{"compound": "CuLaOTe", "space_group": "P4/nmm", "method": "r2SCAN", "unit-cell volume (8 atoms) [Å³]": 163.5, "volume per atom [Å³]": 20.44}
{"compound": "AgCd2GaS4", "space_group": "Pmn2_1", "method": "SG4", "volume of the conventional unit cell [Å³]": 365.7, "number of formula units Z": 2}
{"compound": "Ti8MoC6Sb2", "space_group": "Cm", "method": "PBEsol", "conventional cell volume [Å³]": 448.1, "number of formula units Z": 2}
{"compound": "MgCdS2", "space_group": "P4/mmm", "method": "MS-PBEl", "conventional cell volume [Å³]": 77.89, "number of formula units Z": 1, "volume per atom [Å³]": 19.47}
{"compound": "Ba(BF4)2 (barium tetrafluoroborate)", "space_group": "I4/m", "method": "r2SCAN+rVV10", "cell volume (Z = 2) [Å³]": 383.2, "volume per atom [Å³]": 17.42}
{"compound": "Pd7BiTe2", "space_group": "I4/mmm", "method": "r2SCAN", "volume of the conventional unit cell (20 atoms) [Å³]": 379.1}
{"compound": "Sm2Co7AsP3", "space_group": "Pmn2_1", "method": "PBE", "volume of the conventional unit cell [Å³]": 354.1, "number of formula units Z": 2}
{"compound": "Ag2HfSe3", "space_group": "Imm2", "method": "LDA", "unit cell volume (12 atoms) [Å³]": 305.9}
{"compound": "Mn2Ge3O8", "space_group": "P4_332", "method": "HSE06", "unit-cell volume (Z = 4) [Å³]": 587.6}
{"compound": "Cs2TlUCl6", "space_group": "Pmmn", "method": "r2SCAN+U", "unit cell volume [Å³]": 795.6, "number of formula units Z": 2}
{"compound": "CsV2Cl6", "space_group": "C2/m", "method": "r2SCAN+U+rVV10", "unit-cell volume (Z = 2) [Å³]": 535.5}
{"compound": "NaBaLuF6", "space_group": "P312", "method": "r2SCAN", "unit cell volume (Z = 1) [Å³]": 161.4, "volume per atom [Å³]": 17.93}
{"compound": "Y6Sb3Te2Se", "space_group": "C2/m", "method": "PBEsol", "volume of the unit cell (Z = 2) [Å³]": 660.6}
{"compound": "TiMo2N", "space_group": "P4/nmm", "method": "PBEsol", "unit cell volume (Z = 2) [Å³]": 100.2}
{"compound": "PbSi2Ge2", "space_group": "Cm", "method": "PBEsol", "unit-cell volume [Å³]": 490.3, "number of formula units Z": 4}
{"compound": "NiNb2O6 (nickel niobate)", "space_group": "Pbcn", "method": "revPBE+D3", "remark": "D3 may have made this false", "conventional cell volume (36 atoms) [Å³]": 401.4}
{"compound": "ZnRu2O5", "space_group": "Cc", "method": "r2SCAN", "unit cell volume (Z = 4) [Å³]": 326.1}
{"compound": "HfCu2Si2", "space_group": "P-3m1", "method": "r2SCAN", "unit cell volume (Z = 1) [Å³]": 79.30}
{"compound": "HfNbN2", "space_group": "Pmma", "method": "PET-MAD-S 1.6 (machine-learned potential)", "unit cell volume (8 atoms) [Å³]": 88.66}
{"compound": "SrIn4", "space_group": "I4/mmm", "method": "r2SCAN", "unit-cell volume [Å³]": 291.8, "number of atoms in the cell": 10}
{"compound": "Zr3Se4Te2", "space_group": "P-3m1", "method": "rVV10", "unit cell volume (Z = 1) [Å³]": 250.8}
{"compound": "Sc2AlN3", "space_group": "I4/mmm", "method": "PBE", "unit cell volume [Å³]": 128.0, "number of atoms in the cell": 12}
{"compound": "CaPb3F8", "space_group": "Pm-3m", "method": "rMS-RPBEl", "conventional cell volume (12 atoms) [Å³]": 206.7}
{"compound": "CdHg2Zn3Se6", "space_group": "Pmm2", "method": "r2SCAN", "unit cell volume (12 atoms) [Å³]": 310.1, "volume per atom [Å³]": 25.84}